Calculated properties

Q: What does HSE06 give for holes in Cs2NaHoCl6 (space group Fm-3m)?
A: The Seebeck coefficient (1e+18 cm⁻³ doping, 300 K) is 743 μV/K, the Seebeck coefficient (1e+19 cm⁻³ doping, 300 K) is 545 μV/K, the Seebeck coefficient (1e+20 cm⁻³ doping, 300 K) is 347 μV/K and the Seebeck coefficient (1e+21 cm⁻³ doping, 300 K) is 152 μV/K.

Q: What does HSE06 give for mobile holes (h⁺) in hexagonal SmLiGe (space group P-62m, hexagonal)?
A: The Seebeck coefficient (1e+20 cm⁻³ doping, 300 K) is 93 μV/K and the Seebeck coefficient (1e+21 cm⁻³ doping, 300 K) is 40 μV/K.

Q: What does HSE06 + SOC give for mobile holes (h⁺) in trigonal SnZn2F6 (space group P-31m, trigonal)?
A: The Seebeck coefficient (1e+18 cm⁻³ doping, 300 K) is 564 μV/K, the Seebeck coefficient (1e+19 cm⁻³ doping, 300 K) is 367 μV/K, the Seebeck coefficient (1e+20 cm⁻³ doping, 300 K) is 181 μV/K and the Seebeck coefficient (1e+21 cm⁻³ doping, 300 K) is 58 μV/K.

Q: What does r²SCAN + SOC give for mobile holes (h⁺) in orthorhombic Cd4OS3 (space group Pmn2_1, orthorhombic) (remark: The undoped crystal's own electrons and holes change the coefficient by 10 μV/K or more up to 10¹⁸ per cm³ at 900 K, and the second set's often at heavier doping and lower temperature too. Those values hang on the gap, and on giving electrons and holes the same relaxation time. r2SCAN usually makes a gap too narrow. HSE06 gives these bands a gap of 1.77 eV)?
A: The Seebeck coefficient (1e+18 cm⁻³ doping, 300 K) is 550 μV/K, the Seebeck coefficient (1e+19 cm⁻³ doping, 300 K) is 356 μV/K, the Seebeck coefficient (1e+20 cm⁻³ doping, 300 K) is 189 μV/K and the Seebeck coefficient (1e+21 cm⁻³ doping, 300 K) is 83 μV/K.

Q: What does r²SCAN + SOC give for mobile holes (h⁺) in tetragonal HgCu2SiSe4 (space group I-42m, tetragonal) (remark: The undoped crystal's own electrons and holes change the coefficient by 10 μV/K or more up to 10¹⁸ per cm³ at 300 K, up to 10¹⁹ at 600 K and up to 10²⁰ at 900 K, and the second set's often at heavier doping and lower temperature too. Those values, of which some even have their sign reversed, hang on the gap, and on giving electrons and holes the same relaxation time. r2SCAN usually makes a gap too narrow. HSE06 gives these bands a gap of 0.88 eV)?
A: The Seebeck coefficient (1e+18 cm⁻³ doping, 300 K) is 479 μV/K, the Seebeck coefficient (1e+19 cm⁻³ doping, 300 K) is 352 μV/K, the Seebeck coefficient (1e+20 cm⁻³ doping, 300 K) is 184 μV/K and the Seebeck coefficient (1e+21 cm⁻³ doping, 300 K) is 74 μV/K.

Q: What does r²SCAN + SOC give for holes in Ca3SeO6 (space group R-3)?
A: The Seebeck coefficient (1e+18 cm⁻³ doping, 300 K) is 755 μV/K, the Seebeck coefficient (1e+19 cm⁻³ doping, 300 K) is 556 μV/K, the Seebeck coefficient (1e+20 cm⁻³ doping, 300 K) is 359 μV/K and the Seebeck coefficient (1e+21 cm⁻³ doping, 300 K) is 166 μV/K.

Q: What does HSE06 + SOC give for mobile holes (h⁺) in tetragonal AlInSe2 (space group I4/mcm, tetragonal)?
A: The Seebeck coefficient (1e+18 cm⁻³ doping, 300 K) is 2 μV/K, the Seebeck coefficient (1e+19 cm⁻³ doping, 300 K) is 3 μV/K, the Seebeck coefficient (1e+20 cm⁻³ doping, 300 K) is 9 μV/K and the Seebeck coefficient (1e+21 cm⁻³ doping, 300 K) is 35 μV/K.

Task: estimate the r²SCAN + SOC result for n-type carriers in cubic MoAl6Cd4O16 (space group I-43m, cubic).
Answer: Seebeck coefficient (1e+18 cm⁻³ doping, 300 K) -409 μV/K, Seebeck coefficient (1e+19 cm⁻³ doping, 300 K) -218 μV/K and Seebeck coefficient (1e+20 cm⁻³ doping, 300 K) -71 μV/K

Q: What does HSE06 + SOC give for n-type carriers in orthorhombic BeCd2O3 (space group Cmc2_1, orthorhombic)?
A: The Seebeck coefficient (1e+18 cm⁻³ doping, 300 K) is -336 μV/K, the Seebeck coefficient (1e+19 cm⁻³ doping, 300 K) is -153 μV/K and the Seebeck coefficient (1e+20 cm⁻³ doping, 300 K) is -43 μV/K.

Task: estimate the r²SCAN + SOC result for n-type carriers in monoclinic Ba6Te2Se3S (space group C2/m, monoclinic).
Answer: Seebeck coefficient (1e+18 cm⁻³ doping, 300 K) -496 μV/K, Seebeck coefficient (1e+19 cm⁻³ doping, 300 K) -300 μV/K, Seebeck coefficient (1e+20 cm⁻³ doping, 300 K) -126 μV/K and Seebeck coefficient (1e+21 cm⁻³ doping, 300 K) -30 μV/K

Q: What does r²SCAN + SOC give for n-type carriers in triclinic (UO2)2(C2O4)(OH)2·2H2O (space group P-1, triclinic) (remark: The electrons are so heavy that they may hop rather than move in bands, which the calculation assumes)?
A: The Seebeck coefficient (1e+18 cm⁻³ doping, 300 K) is -834 μV/K, the Seebeck coefficient (1e+19 cm⁻³ doping, 300 K) is -636 μV/K, the Seebeck coefficient (1e+20 cm⁻³ doping, 300 K) is -437 μV/K and the Seebeck coefficient (1e+21 cm⁻³ doping, 300 K) is -234 μV/K.

Q: What does HSE06 + SOC give for mobile holes (h⁺) in orthorhombic InBa (space group Cmcm, orthorhombic)?
A: The Seebeck coefficient (1e+18 cm⁻³ doping, 300 K) is 3 μV/K, the Seebeck coefficient (1e+19 cm⁻³ doping, 300 K) is 3 μV/K, the Seebeck coefficient (1e+20 cm⁻³ doping, 300 K) is 4 μV/K and the Seebeck coefficient (1e+21 cm⁻³ doping, 300 K) is 0 μV/K.

Task: estimate the HSE06 + SOC result for n-type carriers in tetragonal SnSrP (space group P4/nmm, tetragonal).
Answer: Seebeck coefficient (1e+18 cm⁻³ doping, 300 K) -2 μV/K, Seebeck coefficient (1e+19 cm⁻³ doping, 300 K) -2 μV/K and Seebeck coefficient (1e+20 cm⁻³ doping, 300 K) -2 μV/K

Q: What does HSE06 + SOC give for electrons in Ag2CdSnTe2Se2 (space group Fmm2)?
A: The Seebeck coefficient (1e+18 cm⁻³ doping, 300 K) is -172 μV/K, the Seebeck coefficient (1e+19 cm⁻³ doping, 300 K) is -61 μV/K and the Seebeck coefficient (1e+20 cm⁻³ doping, 300 K) is -39 μV/K.

Task: estimate the HSE06 + SOC result for n-type carriers in monoclinic Ba(ClO3)2·H2O (space group C2/c, monoclinic).
Answer: Seebeck coefficient (1e+18 cm⁻³ doping, 300 K) -692 μV/K, Seebeck coefficient (1e+19 cm⁻³ doping, 300 K) -494 μV/K, Seebeck coefficient (1e+20 cm⁻³ doping, 300 K) -299 μV/K and Seebeck coefficient (1e+21 cm⁻³ doping, 300 K) -117 μV/K

Task: estimate the HSE06 + SOC result for electrons in grumiplucite (Bi2HgS4) (space group C2/m).
Answer: Seebeck coefficient (1e+18 cm⁻³ doping, 300 K) -364 μV/K, Seebeck coefficient (1e+19 cm⁻³ doping, 300 K) -180 μV/K and Seebeck coefficient (1e+20 cm⁻³ doping, 300 K) -69 μV/K

Q: What does r²SCAN + SOC give for mobile holes (h⁺) in rhombohedral CdHgSeS (space group R3m, rhombohedral) (remark: The undoped crystal's own electrons and holes change the coefficient by 10 μV/K or more up to 10¹⁸ per cm³ at 300 K, up to 10¹⁹ at 600 K and up to 10²⁰ at 900 K, and the second set's often at heavier doping and lower temperature too. Those values, of which some even have their sign reversed, hang on the gap, and on giving electrons and holes the same relaxation time. r2SCAN usually makes a gap too narrow. HSE06 gives these bands a gap of 0.58 eV)?
A: The Seebeck coefficient (1e+18 cm⁻³ doping, 300 K) is 327 μV/K, the Seebeck coefficient (1e+19 cm⁻³ doping, 300 K) is 245 μV/K, the Seebeck coefficient (1e+20 cm⁻³ doping, 300 K) is 127 μV/K and the Seebeck coefficient (1e+21 cm⁻³ doping, 300 K) is 44 μV/K.

Q: What does HSE06 + SOC give for mobile holes (h⁺) in monoclinic Cu(C4H4N2)(SCN) (space group P2_1, monoclinic)?
A: The Seebeck coefficient (1e+18 cm⁻³ doping, 300 K) is 573 μV/K, the Seebeck coefficient (1e+19 cm⁻³ doping, 300 K) is 375 μV/K, the Seebeck coefficient (1e+20 cm⁻³ doping, 300 K) is 179 μV/K and the Seebeck coefficient (1e+21 cm⁻³ doping, 300 K) is 77 μV/K.

Task: estimate the HSE06 + SOC result for holes in K4CdBr6 (space group R-3c) (remark: The holes are so heavy that they may hop rather than move in bands, which the calculation assumes).
Answer: Seebeck coefficient (1e+18 cm⁻³ doping, 300 K) 723 μV/K, Seebeck coefficient (1e+19 cm⁻³ doping, 300 K) 525 μV/K, Seebeck coefficient (1e+20 cm⁻³ doping, 300 K) 327 μV/K and Seebeck coefficient (1e+21 cm⁻³ doping, 300 K) 137 μV/K

Q: What does HSE06 + SOC give for n-type carriers in orthorhombic κ-Ga2O3?
A: The Seebeck coefficient (1e+18 cm⁻³ doping, 300 K) is -325 μV/K, the Seebeck coefficient (1e+19 cm⁻³ doping, 300 K) is -144 μV/K and the Seebeck coefficient (1e+20 cm⁻³ doping, 300 K) is -38 μV/K.

Q: What does r²SCAN + SOC give for n-type carriers in monoclinic HgC4N2H4Br2 (space group C2/m, monoclinic)?
A: The Seebeck coefficient (1e+18 cm⁻³ doping, 300 K) is -564 μV/K, the Seebeck coefficient (1e+19 cm⁻³ doping, 300 K) is -367 μV/K, the Seebeck coefficient (1e+20 cm⁻³ doping, 300 K) is -181 μV/K and the Seebeck coefficient (1e+21 cm⁻³ doping, 300 K) is -52 μV/K.

Task: estimate the r²SCAN + SOC result for electrons in Mg2OS (space group Pmmn).
Answer: Seebeck coefficient (1e+18 cm⁻³ doping, 300 K) -430 μV/K, Seebeck coefficient (1e+19 cm⁻³ doping, 300 K) -238 μV/K, Seebeck coefficient (1e+20 cm⁻³ doping, 300 K) -86 μV/K and Seebeck coefficient (1e+21 cm⁻³ doping, 300 K) -27 μV/K

Q: What does r²SCAN + SOC give for n-type carriers in tetragonal AlCu2BSe4 (space group I-4, tetragonal)?
A: The Seebeck coefficient (1e+18 cm⁻³ doping, 300 K) is -279 μV/K, the Seebeck coefficient (1e+19 cm⁻³ doping, 300 K) is -139 μV/K, the Seebeck coefficient (1e+20 cm⁻³ doping, 300 K) is -104 μV/K and the Seebeck coefficient (1e+21 cm⁻³ doping, 300 K) is -57 μV/K.

Q: What does HSE06 + SOC give for holes in Sr3Ga2P4 (space group Pnnm)?
A: The Seebeck coefficient (1e+18 cm⁻³ doping, 300 K) is 454 μV/K, the Seebeck coefficient (1e+19 cm⁻³ doping, 300 K) is 261 μV/K and the Seebeck coefficient (1e+20 cm⁻³ doping, 300 K) is 99 μV/K.

Task: estimate the r²SCAN + SOC result for n-type carriers in tetragonal Lu2Ba2O5 (space group P4/mmm, tetragonal).
Answer: Seebeck coefficient (1e+18 cm⁻³ doping, 300 K) -446 μV/K, Seebeck coefficient (1e+19 cm⁻³ doping, 300 K) -253 μV/K, Seebeck coefficient (1e+20 cm⁻³ doping, 300 K) -92 μV/K and Seebeck coefficient (1e+21 cm⁻³ doping, 300 K) -22 μV/K

Task: estimate the r²SCAN + SOC result for n-type carriers in åkermanite (MgCa2Si2O7).
Answer: Seebeck coefficient (1e+18 cm⁻³ doping, 300 K) -404 μV/K, Seebeck coefficient (1e+19 cm⁻³ doping, 300 K) -213 μV/K and Seebeck coefficient (1e+20 cm⁻³ doping, 300 K) -69 μV/K

Task: estimate the HSE06 + SOC result for holes in AuAlTe2 (space group Pccm).
Answer: Seebeck coefficient (1e+18 cm⁻³ doping, 300 K) 409 μV/K, Seebeck coefficient (1e+19 cm⁻³ doping, 300 K) 218 μV/K, Seebeck coefficient (1e+20 cm⁻³ doping, 300 K) 75 μV/K and Seebeck coefficient (1e+21 cm⁻³ doping, 300 K) 39 μV/K

Q: What does HSE06 + SOC give for n-type carriers in rhombohedral SbSiTe3 (space group R-3, rhombohedral)?
A: The Seebeck coefficient (1e+18 cm⁻³ doping, 300 K) is -268 μV/K, the Seebeck coefficient (1e+19 cm⁻³ doping, 300 K) is -111 μV/K, the Seebeck coefficient (1e+20 cm⁻³ doping, 300 K) is -67 μV/K and the Seebeck coefficient (1e+21 cm⁻³ doping, 300 K) is -42 μV/K.

Q: What does HSE06 + SOC give for n-type carriers in monoclinic AlGa3N4 (space group Pm, monoclinic)?
A: The Seebeck coefficient (1e+18 cm⁻³ doping, 300 K) is -308 μV/K, the Seebeck coefficient (1e+19 cm⁻³ doping, 300 K) is -132 μV/K and the Seebeck coefficient (1e+20 cm⁻³ doping, 300 K) is -35 μV/K.

Task: estimate the r²SCAN + SOC result for n-type carriers in Rh2O3(III)-type In2O3.
Answer: Seebeck coefficient (1e+18 cm⁻³ doping, 300 K) -278 μV/K, Seebeck coefficient (1e+19 cm⁻³ doping, 300 K) -110 μV/K and Seebeck coefficient (1e+20 cm⁻³ doping, 300 K) -29 μV/K

Task: estimate the r²SCAN + SOC result for n-type carriers in cubic TiSrF6 (space group Fm-3m, cubic) (remark: The electrons are so heavy that they may hop rather than move in bands, which the calculation assumes).
Answer: Seebeck coefficient (1e+18 cm⁻³ doping, 300 K) -834 μV/K, Seebeck coefficient (1e+19 cm⁻³ doping, 300 K) -635 μV/K, Seebeck coefficient (1e+20 cm⁻³ doping, 300 K) -437 μV/K and Seebeck coefficient (1e+21 cm⁻³ doping, 300 K) -238 μV/K

Q: What does HSE06 give for holes in PrBO3 (space group Pnma)?
A: The Seebeck coefficient (1e+18 cm⁻³ doping, 300 K) is 631 μV/K, the Seebeck coefficient (1e+19 cm⁻³ doping, 300 K) is 433 μV/K, the Seebeck coefficient (1e+20 cm⁻³ doping, 300 K) is 237 μV/K and the Seebeck coefficient (1e+21 cm⁻³ doping, 300 K) is 77 μV/K.